{"compound": "TiVTc2", "space_group": "Fm-3m", "method": "r²SCAN+rVV10", "net magnetic moment [μB per formula unit]": 0.00}
{"compound": "LiMo2S4F", "space_group": "R-3m", "method": "r²SCAN+rVV10", "net magnetic moment [μB per formula unit]": 0.00}
{"compound": "FePt6Ni", "space_group": "P4/mmm", "method": "DFT (PBEsol)", "net magnetic moment [μB per formula unit]": 1.42}
{"compound": "ScCo6Ge6", "space_group": "P6/mmm", "method": "DFT (PBE)", "net magnetic moment [μB per formula unit]": 0.00}
{"compound": "CuBe2GaTe4", "space_group": "I-4", "method": "r²SCAN+rVV10", "net magnetic moment [μB per formula unit]": 0.00}
{"compound": "Cs3Pa3As2P4", "space_group": "P-3m1", "method": "DFT (r2SCAN)", "net magnetic moment [μB per formula unit]": 0.00}
{"compound": "α-silver metavanadate", "space_group": "C2/c", "method": "DFT (r2SCAN)", "net magnetic moment [μB per formula unit]": 0.00}
{"compound": "ZrTiF6", "space_group": "Fm-3m", "method": "r²SCAN+U", "net magnetic moment [μB per formula unit]": 0.00}
{"compound": "SrRu3B2", "space_group": "P6/mmm", "method": "DFT (r2SCAN)", "net magnetic moment [μB per formula unit]": 1.63}
{"compound": "NaCo3O6", "space_group": "C2/m", "method": "DFT (r2SCAN)", "net magnetic moment [μB per formula unit]": 0.00}
{"compound": "AgBi5Se8", "space_group": "F-43m", "method": "r²SCAN+rVV10", "net magnetic moment [μB per formula unit]": 0.00}
{"compound": "Cu5AuSi", "space_group": "R-3m", "method": "DFT (r2SCAN)", "net magnetic moment [μB per formula unit]": 0.00}